DFT results

monoclinic K2FeO3 (C2/c, monoclinic) was studied in DFT-r2SCAN, where its lowest magnon velocity equals 2.4 km/s.